Task: estimate the r2SCAN+U+rVV10 result for orthorhombic Rb₂CoBr₄ (#62).
Answer: unit-cell volume (Z = 4) 953.7 Å³